According to r2SCAN, Zn2Sc (Imma, No. 74) has a volume of the conventional unit cell (Z = 4) of 205.4 Å³ and a volume per atom of 17.12 Å³.

At the MACE-MPA-0 (machine-learned potential) level, CaCu5-type LaCo5 (P6/mmm) shows a conventional cell volume (Z = 1) of 87.53 Å³.

At the rev-vdW-DF2 level, I3F (Cmc21, No. 36) shows a volume of the conventional unit cell of 566.7 Å³ and a number of formula units Z of 4.

At the Stillinger-Weber (force field) level, zincblende cadmium(II) selenide (F-43m, No. 216) shows a volume of the conventional unit cell (Z = 4) of 221.4 Å³ and a volume per atom of 27.68 Å³.